Calculated properties

formula; space group; theory; lightness in the CIE L*a*b* color space; CIELAB a* (+ red, − green); b* value; C* value in CIELAB color space
Li4NbO4; I4/m; r2SCAN; 70; -1; 1; 1
Ba2Pt4Zn3Ge; P-4m2; r2SCAN; 78; 6; 6; 8
La2PtSn; Amm2, #38; r2SCAN; 75; 4; 5; 6
PtAgBi; F-43m; r2SCAN; 71; 8; -2; 8
Sc2MgAu2Zn2Al; P-4m2, #115; r2SCAN; 75; 5; 5; 7
BaAg6Au6; Immm, #71; r2SCAN; 88; -2; 16; 16
CaPdCuAl; R3m; r2SCAN; 83; 5; 10; 12
TaNiP; Pnma, #62; r2SCAN; 75; 0.00; 3; 3
CsCl-type ScPt; -; r2SCAN; 79; -7; 49; 50
Sc2Ni2Ag; P4/mbm; r2SCAN; 79; -1; 3; 3
NbPt5Zn4; P4/mmm, #123; r2SCAN; 82; 0.00; 7; 7
Pd8ZnSi2; C2/m, #12; r2SCAN; 79; 0.00; 3; 3